Computed values

[r²SCAN] Cs2As2OF10 (P21/m): band gap Eg neglecting spin-orbit coupling (r2SCAN) = 5.37 eV
[r²SCAN] potassium sodium silver bromide KNa2AgBr4 (Cmcm): band gap Eg neglecting spin-orbit coupling (r2SCAN) = 3.46 eV
[r²SCAN] barium copper telluride BaCu4Te3 (Cmcm): band gap Eg neglecting spin-orbit coupling (r2SCAN) = 0.07 eV
[r²SCAN] Na2TiSi4O11·2H2O (P21/c): band gap Eg neglecting spin-orbit coupling (r2SCAN) = 3.88 eV